{"compound": "lanthanum palladium telluride (La₂PdTe₃)", "space_group": "P3m1", "method": "DFT (PBE)", "theoretical density [g/cm³]": 5.71, "energy relative to competing phases [meV atom⁻¹]": 55, "cohesive energy [eV atom⁻¹]": 4.54}
{"compound": "strontium iron oxide (Sr₃Fe₃O₈)", "space_group": "C2/m", "method": "r²SCAN+U+rVV10", "theoretical density [g/cm³]": 5.31, "energy relative to competing phases [meV atom⁻¹]": 26, "DOS at E_F [per eV per atom]": 0.02}
{"compound": "Rh₂SiP", "space_group": "P2₁/m", "method": "DFT (r2SCAN)", "theoretical density [g/cm³]": 7.93, "cohesive energy [eV atom⁻¹]": 5.54, "DOS at E_F [per eV per atom]": 0.15}
{"compound": "LiNbO3", "space_group": "Pnma", "method": "DFT (PBE)", "theoretical density [g/cm³]": 4.31, "cohesive energy [eV atom⁻¹]": 6.02, "experimental value": "LiNbO3 (trigonal 3m, R3c): density 4.64 g/cm³ (single crystal)"}
{"compound": "LiInGeS₄", "space_group": "Pc", "method": "r²SCAN+rVV10", "theoretical density [g/cm³]": 3.31, "energy relative to competing phases [meV atom⁻¹]": 8, "cohesive energy [eV atom⁻¹]": 3.75}
{"compound": "B19 TiAu", "space_group": "Pmma", "method": "DFT (r2SCAN)", "theoretical density [g/cm³]": 12.05, "energy relative to competing phases [meV atom⁻¹]": -23, "cohesive energy [eV atom⁻¹]": 4.53, "DOS at E_F [per eV per atom]": 0.77}
{"compound": "aluminum phosphide (AlP)", "space_group": "P6₃", "system": "nonmagnetic calculation", "method": "DFT (r2SCAN)", "theoretical density [g/cm³]": 2.03, "cohesive energy [eV atom⁻¹]": 4.12, "experimental value": "AlP (F-43m): density 2.38 g/cm³ (298 K), cohesive energy 4.26 eV per atom"}
{"compound": "copper iodide (CuI)", "space_group": "Cmcm", "method": "r²SCAN+rVV10", "theoretical density [g/cm³]": 5.55, "energy relative to competing phases [meV atom⁻¹]": 49, "cohesive energy [eV atom⁻¹]": 2.94, "experimental value": "CuI (F-43m): density 5.63 g/cm³ (298 K), cohesive energy 2.65 eV per atom"}
{"compound": "sodium vanadium fluoride (NaVF₆)", "space_group": "R3̄", "method": "DFT (r2SCAN)", "theoretical density [g/cm³]": 3.17, "energy relative to competing phases [meV atom⁻¹]": 38, "cohesive energy [eV atom⁻¹]": 4.37}
{"compound": "hafnium osmium phosphide (Hf₂Os₃P)", "space_group": "P6₃/mmc", "method": "DFT (r2SCAN)", "theoretical density [g/cm³]": 16.83, "cohesive energy [eV atom⁻¹]": 7.22, "DOS at E_F [per eV per atom]": 0.866}
{"compound": "CaCo2O4", "space_group": "Fd-3m", "method": "r²SCAN+U", "theoretical density [g/cm³]": 4.93, "energy relative to competing phases [meV atom⁻¹]": 132}
{"compound": "ZrTiNi₆ intermetallic", "space_group": "P6₃/mmc", "method": "DFT (r2SCAN)", "theoretical density [g/cm³]": 8.42, "energy relative to competing phases [meV atom⁻¹]": 14, "cohesive energy [eV atom⁻¹]": 5.23, "DOS at E_F [per eV per atom]": 0.17}